Computed values

Compound & Symmetry & Theory & Unit cell volume [Å³] & Number of formula units Z & Volume per atom [Å³] \\
\hline
MgAl$_{3}$ & Fmmm & HSE12 & 282.0 & 4 & 17.63 \\